First-principles data

| crystal | symmetry | theory | result |
|---|---|---|---|
| In3B4P6As | R3m | PBEsol | volume of the unit cell (hexagonal axes, 42 atoms) 713.3 Å³ |
| orthorhombic Ba3ThSe7 | Imm2 | BLYP | volume of the unit cell (Z = 2) 758.8 Å³ |
| monoclinic NbCo3P2 | P2_1/m | r2SCAN+rVV10 | volume of the unit cell 417.6 Å³; number of formula units Z 6; volume per atom 11.60 Å³ |
| tetragonal Rb2SrCdAs2 | P-4m2 | WC | volume of the unit cell 193.9 Å³; number of atoms in the cell 6 |
| monoclinic BNH3F3 | Cm | r2SCAN+rVV10 | volume of the unit cell (Z = 2) 130.7 Å³ |
| tetragonal VTaMoMn | P4_2/mmc | OFR2 | volume of the unit cell 113.2 Å³; number of atoms in the cell 8 |
| orthorhombic Zr2FeCoNi2GaAl | Pmm2 | SevenNet-0 (machine-learned potential) | volume of the unit cell 113.0 Å³; number of atoms in the cell 8 |
| rhombohedral Cs2Mn2V2O9 | R-3m | r2SCAN+U | volume of the unit cell (hexagonal axes, 45 atoms) 784.8 Å³ |
| rhombohedral BiMgI2 | R-3m | r2SCAN+rVV10 | volume of the unit cell (hexagonal axes, 24 atoms) 869.8 Å³ |
| hexagonal Rn | P6_3/mmc | r2SCAN+D3(BJ) | volume of the unit cell 132.4 Å³; number of atoms in the cell 2 |
| orthorhombic Ba2Si3Ge | Imm2 | PET-MAD-S 1.6 (machine-learned potential) | volume of the unit cell 316.3 Å³; number of formula units Z 2 |
| tetragonal Ba4SnP | P4/mmm | MACE-MPA-0 (machine-learned potential) | volume of the unit cell 255.6 Å³; number of formula units Z 1; volume per atom 42.61 Å³ |
| hexagonal PtAl3 | P-6m2 | r2SCAN | volume of the unit cell 62.25 Å³; number of formula units Z 1 |
| tetragonal USbSe | P4/nmm | r2SCAN | volume of the unit cell (Z = 2) 158.1 Å³; volume per atom 26.36 Å³ |
| monoclinic disodium carbonate | - | r2SCAN | volume of the unit cell 267.2 Å³; number of atoms in the cell 24 |
| half-Heusler ThRhSb | - | r2SCAN+SOC | volume of the unit cell (12 atoms) 301.1 Å³ |
| monoclinic Ba5BiSbO2 | Cm | r2SCAN | volume of the unit cell (Z = 2) 623.1 Å³; volume per atom 34.62 Å³ |
| Co4Al3Si | P4/mmm | PBEsol | volume of the unit cell 88.33 Å³; number of formula units Z 1; volume per atom 11.04 Å³ |
| monoclinic BaLaCoO4 | Cm | r2SCAN+U | volume of the unit cell (Z = 2) 196.7 Å³ |
| Sm3IrGe2 | Pnma | r2SCAN | volume of the unit cell (Z = 4) 584.4 Å³; volume per atom 24.35 Å³ |
| orthorhombic Ni4Bi13I6 | Immm | r2SCAN+rVV10 | volume of the unit cell 1454 Å³; number of formula units Z 2 |
| NaNO2 | Pmmn | r2SCAN | volume of the unit cell (8 atoms) 105.8 Å³; volume per atom 13.23 Å³ |
| trigonal Na2TeF6 | P-31c | PET-MAD-S 1.6+D3(BJ) (machine-learned potential) | volume of the unit cell (18 atoms) 262.9 Å³ |
| rhombohedral SrMg2Sb2O8 | R-3 | r2SCAN | volume of the unit cell (hexagonal axes) 519.6 Å³; number of formula units Z 3; volume per atom 13.32 Å³ |
| hexagonal CoNiSSe | P-6m2 | MACE-MPA-0 (machine-learned potential) | volume of the unit cell (16 atoms) 226.3 Å³ |
| orthorhombic NaOH (caustic soda) | Cmc2_1 | r2SCAN | volume of the unit cell 117.5 Å³; number of atoms in the cell 12 |
| TaTi2Ru3 | P4/mmm | vdW-DF3-opt1 | volume of the unit cell (Z = 1) 87.88 Å³; volume per atom 14.65 Å³ |
| monoclinic CsSc4Se6 | P2/m | r2SCAN | volume of the unit cell 309.8 Å³; number of atoms in the cell 11; volume per atom 28.16 Å³ |
| rhombohedral Pb4Ge3Sn | R3m | PBE | volume of the unit cell (hexagonal axes) 843.2 Å³; number of atoms in the cell 24; volume per atom 35.13 Å³ |
| A15 Mo3Al | Pm-3n | r2SCAN | volume of the unit cell (8 atoms) 121.0 Å³ |
| Ga4P3As | Amm2 | SevenNet-l3i5 (machine-learned potential) | volume of the unit cell 342.8 Å³; number of formula units Z 2 |
| hexagonal Mg6AgGa2 | P-62m | HISS | volume of the unit cell 179.9 Å³; number of atoms in the cell 9 |